rev-vdW-DF2 predicts that Th2SI2 in R-3m, #166 has an isolated-layer ionization energy IE (work function if metallic) of 3.56 eV, a vacuum level offset ΔE_vac between the two sides of an isolated layer of 0.00 eV, a theoretical bandgap difference ΔEg (isolated layer minus bulk crystal) of 0.00 eV and a net sheet magnetisation of a free-standing layer of 0 μB per nm².